compound  symmetry  case  theory  result
Li₃Co₅O₁₀  C2/m  element: Li  harmonic phonons (r2SCAN+U, with PBEsol+U's Born charges)  first phononic bandgap edge ratio f_upper/f_lower from r2SCAN+U (1 when there is no gap) 1; E_ZPE (r²SCAN+U) 80.4 meV atom⁻¹; r2SCAN+U vibrational entropy S_vib at 298 K 239 J/(mol K); harmonic lattice specific heat at T = 298 K at the r²SCAN+U level 311 J/(mol K); r2SCAN+U lithium phonon band center 311 1/cm; average Li force constant from r2SCAN with a Hubbard U correction 43 N/m
Co(OH)3  R3c  -  r2SCAN+U+rVV10, harmonic  first phononic bandgap edge ratio f_upper/f_lower from r2SCAN+U (1 when there is no gap) 1.09; E_ZPE (r²SCAN+U) 187.0 meV atom⁻¹; r2SCAN+U vibrational entropy S_vib at 298 K 63.7 J/(mol K)
elpasolite Cs₂KFeF₆  -  element: K  harmonic phonons (r2SCAN+U, with PBE+U's Born charges)  first phononic bandgap edge ratio f_upper/f_lower from r2SCAN+U (1 when there is no gap) 1.15; E_ZPE (r²SCAN+U) 37.3 meV atom⁻¹; r2SCAN+U vibrational entropy S_vib at 298 K 336 J/(mol K); harmonic lattice specific heat at T = 298 K at the r²SCAN+U level 225 J/(mol K); r2SCAN+U potassium phonon band center 158 1/cm; average K force constant from r2SCAN with a Hubbard U correction 62 N/m
Li₂MnF₆  P321  -  harmonic phonons (r2SCAN+U, with PBEsol+U's Born charges)  first phononic bandgap edge ratio f_upper/f_lower from r2SCAN+U (1 when there is no gap) 1.19; E_ZPE (r²SCAN+U) 61.9 meV atom⁻¹; r2SCAN+U vibrational entropy S_vib at 298 K 178.2 J/(mol K); harmonic lattice specific heat at T = 298 K at the r²SCAN+U level 178.2 J/(mol K)